{"compound": "trigonal GaAlNSb", "space_group": "P3m1", "method": "WC", "cell volume V (4 atoms) [Å³]": 72.08}
{"compound": "CuScO2", "space_group": "C2/m", "method": "DFT (LDA)", "unit cell volume [Å³]": 97.03, "number of atoms in the cell": 8, "volume per atom [Å³]": 12.13}
{"compound": "Tm2S2ICl", "space_group": "Pmm2", "method": "r2SCAN+rVV10", "volume of the unit cell (6 atoms) [Å³]": 173.0}
{"compound": "trigonal Bi₂MnO₆", "space_group": "P312", "method": "DFT-r2SCAN", "unit-cell volume (Z = 1) [Å³]": 119.2}
{"compound": "monoclinic Ti₄Mo₂Al₃", "space_group": "C2/m", "method": "DFT-r2SCAN", "cell volume V [Å³]": 287.5, "number of atoms in the cell": 18}
{"compound": "cubic BaAlF₆", "space_group": "Fm3̄m", "method": "DFT-PBEsol", "unit-cell volume (32 atoms) [Å³]": 668.0}
{"compound": "monoclinic lithium hafnate", "space_group": "C2/m", "method": "PET-OMAD-S (machine-learned potential)", "cell volume [Å³]": 125.7, "number of formula units Z": 2, "volume per atom [Å³]": 10.47}
{"compound": "cubic Ta₃Rh", "space_group": "Pm3̄n", "method": "DFT-PBEsol", "volume of the conventional unit cell [Å³]": 133.4, "number of atoms in the cell": 8}
{"compound": "rhombohedral MgTaN₂", "space_group": "R3̄m", "method": "AM05", "unit cell volume (hexagonal axes) [Å³]": 123.1, "number of formula units Z": 3}
{"compound": "orthorhombic TaIrCu", "space_group": "Cmcm", "method": "OFR2", "volume of the unit cell (12 atoms) [Å³]": 180.0}
{"compound": "monoclinic Zr₃SiO₈", "space_group": "P2/m", "method": "DFT-r2SCAN", "conventional cell volume (12 atoms) [Å³]": 139.3}
{"compound": "cubic Ni₂TiAl", "space_group": "Fm3̄m", "method": "HSEsol", "unit cell volume (Z = 4) [Å³]": 194.6}